Simulation summary

half-Heusler NiHoSb
functional: rVV10
unit cell volume (Z = 4): 259.7 Å³
volume per atom: 21.64 Å³